Computed values

PET-MAD-S 1.6 (machine-learned potential) run on ScNi2 (Fd-3m), at 2.5 GPa (remark: without LO-TO splitting) finished: ω_max(Γ) = 343 cm^-1
r2SCAN+rVV10 run on Bi₂O₂Se(112) (I4/mmm) covered by RuO₂(101) (P4₂/mnm) finished: minimum atom–atom distance between film and substrate = 2.33 Å, interface dipole (ID) = 0.80 eV
r2SCAN run on Ni₁₂Ga₄B(1 1 1) (Im3̄m) finished: H₂O adsorption energy ΔE_ads in the molecular state from r2SCAN = -0.53 eV
r2SCAN run on KLaSi(CN₂)₄ (P2₁2₁2) finished: elastic modulus c44 = 17.3 GPa, elastic modulus c55 = 11.3 GPa, elastic modulus c66 = 34.2 GPa
r2SCAN+rVV10 run on BaAuCmSe₃ (Cmcm) finished: maximum spin moment within an atomic sphere = 6.74 μ_B, E(best non-AM order) − E(best AM order) = -0.7 meV per magnetic atom
r2SCAN run on Sr₆Zn₅Ga (Cmmm) finished: imaginary part of the interband dielectric function at 0.5 eV = 67, imaginary part of the interband dielectric function at 0.75 eV = 46, imaginary part of the interband dielectric function at 1 eV = 21, imaginary part of the interband dielectric function at 1.25 eV = 12, imaginary part of the interband dielectric function at 1.5 eV = 10, imaginary part of the interband dielectric function at 2 eV = 12
PET-OMAD-S (machine-learned potential) run on Ca₂Ga₂O₅ (Ima2), -1.2% uniaxial strain parallel to [010] finished: E_strain = 0.926 meV/atom, uniaxial normal stress (compression negative) = -2.057 GPa
r2SCAN+SOC run on rhombohedral Al4C3 (R-3m) finished: undoped thermopower S at 900 K with relaxation time inversely proportional to the DOS = -901 μV K⁻¹
r2SCAN with HSE06 band edges run on CaCuSF (P4/nmm), antisite S on the F sublattice (SF), optimal growth conditions for forming the defect (remark: further charges may be stable) finished: E_form at the VBM (q = 0) = 3.89 eV, E_form at the VBM (q = -1) = 4.03 eV
r2SCAN+U run on V₅Sb(PO₄)₆ (P1) finished: total spin mag. moment incl. SO coupling = 2.00 μB per formula unit
r2SCAN+rVV10 run on BiCuP2Se6 (R-3) finished: layer thickness z_max − z_min from atomic coordinates = 3.57 Å, relaxation strain of the exfoliated layer = 0.0 %, bulk layer spacing d = 6.74 Å, shortest interatomic distance between layers = 3.77 Å
r2SCAN run on Y2ScB6 (Pbam) finished: maximum ρλ over the transport axes = 32.3 ×10⁻¹⁶ Ω m²